r2SCAN, of the electrons alone, at long wavelengths run on NaBiZn2Te4 (space group P-3m1) finished: n_max − n_min = 0.585, refraction index = 3.174
r2SCAN, of the electrons alone, at long wavelengths run on Ag₂KP (space group Fddd, #70) finished: n_max − n_min = 0.517, refraction index = 2.921
r2SCAN, of the electrons alone, at long wavelengths run on ClErS (space group Pmmn, #59) finished: n_max − n_min = 0.326, refraction index = 2.053
r2SCAN, of the electrons alone, at long wavelengths run on CuLuTe₂ (space group P3m1, #156) finished: n_max − n_min = 0.098, refraction index = 3.260
r2SCAN, of the electrons alone, at long wavelengths run on Li₂PdS₂ (space group Immm, #71) finished: n_max − n_min = 1.184, refraction index = 2.593
r2SCAN, of the electrons alone, at long wavelengths run on F₆Mg₂Pb (space group P3̄1m, #162) finished: n_max − n_min = 0.013, refraction index = 1.530
r2SCAN, of the electrons alone run on InK₂Te₄Tl (space group I4̄2m, #121) finished: n_max − n_min = 0.594, refraction index = 2.872
HSE06, of the electrons alone, at long wavelengths run on BCuO₂ (space group R3̄m, #166) finished: n_max − n_min = 0.385, refraction index = 2.555
r2SCAN, of the electrons alone, at long wavelengths run on Mo₂O₁₁V₂ (space group C2/m, #12) finished: n_max − n_min = 0.676, refraction index = 2.462
HSE06, of the electrons alone, at long wavelengths run on YAuO2 (space group R-3m) finished: n_max − n_min = 0.111, refraction index = 2.176
r2SCAN, of the electrons alone, at long wavelengths run on Au₃Cs₃Sb₂ (space group R3̄m, #166) finished: n_max − n_min = 0.245, refraction index = 2.701
r2SCAN, of the electrons alone, at long wavelengths run on TlYTe2 (space group R-3m) finished: n_max − n_min = 0.098, refraction index = 2.980
r2SCAN, of the electrons alone, at long wavelengths run on demicheleite-(Cl) (BiSCl) (space group Pnma) finished: n_max − n_min = 0.454, refraction index = 2.591
r2SCAN, of the electrons alone, at long wavelengths run on Hg2Zn3(CN)4Cl2 (space group Cm) finished: n_max − n_min = 0.542, refraction index = 1.734
r2SCAN, of the electrons alone run on BiBr₂Li₃Se₂ (space group P3m1, #156) finished: n_max − n_min = 0.648, refraction index = 2.362
r2SCAN, of the electrons alone, at long wavelengths run on Sr2ScSbO6 (space group Fm-3m) finished: n_max − n_min = 0.000, refraction index = 1.970